Computed values

Within r²SCAN+rVV10, Ba6RhO2 (space group C2/m) is found to have a crystal binding energy relative to isolated atoms of 4.02 eV atom⁻¹ and a density of 4.11 g/cm3. Within r²SCAN+rVV10, Ba<sub>8</sub>Pt<sub>3</sub>S (space group #166) is found to have a crystal binding energy relative to isolated atoms of 4.15 eV atom⁻¹, a density of 5.26 g/cm3 and a heat of formation with spin-orbit effects included of -0.840 eV atom⁻¹. BaFe<sub>2</sub>N<sub>2</sub> (space group #72) was studied in r2SCAN, where its crystal binding energy relative to isolated atoms equals 4.63 eV atom⁻¹ and its density equals 5.15 g/cm3.